Compound; Symmetry; Method; Result
triclinic Cu4Mg2V6O21; P1, #1; DFT-r2SCAN; "cell volume V (Z = 2) 878.5 Å³; volume per atom 13.31 Å³"
TaNbWMn; Imm2; DFT-r2SCAN; "cell volume V (Z = 2) 124.8 Å³; volume per atom 15.60 Å³"
Ag4SiGeS6; P1; MACE-MPA-0 (machine-learned potential); "cell volume V 268.5 Å³; number of formula units Z 1"
trigonal SrGaGeH; P3m1, #156; WC; cell volume V (4 atoms) 75.06 Å³